Simulation summary

- Ca₄ScPd₅ (space group No. 123): r2SCAN meta-GGA atomic volume 20.8 Å3/atom